Computed values

1. Au1 Ca1 Pd1 Sr1 in F-43m: r²SCAN unit-cell volume 393.9 Å³, number of formula units Z 4
2. Al1 In5 N4 Sb2 in P3m1: PBEsol unit-cell volume (12 atoms) 225.7 Å³
3. Mo4 S2 Se3 Te3 in Pm: r2SCAN+rVV10 unit-cell volume (12 atoms) 260.8 Å³, volume per atom 21.73 Å³
4. Cu1 Ti2 Zr3 in P4/mmm: HSE06 unit-cell volume 116.5 Å³, number of atoms in the cell 6